Computed values

According to r2SCAN+rVV10, KNa₃Zr₂Se₆ [C2/m, no. 12] has an n-type DOS effective mass of 1.8 mₑ, a conduction band effective density of states Nc at 300 K of 6.2e+19 per cm³, a ΔE to next CB of 0.11 eV, a hole effective mass of 1.0 mₑ, a hole density-of-states effective mass of 1.4 mₑ and a 300 K effective density of valence-band states NV of 4.1e+19 per cm³.